First-principles data

At the r2SCAN meta-GGA level, Ag3GeS4 (Pmn21) shows a volume of the unit cell of 357.0 Å³, a number of atoms in the cell of 16 and a volume per atom of 22.31 Å³.